Sc3CBi (Pm-3m, cubic) by r2SCAN → net moment 0.00 μB/atom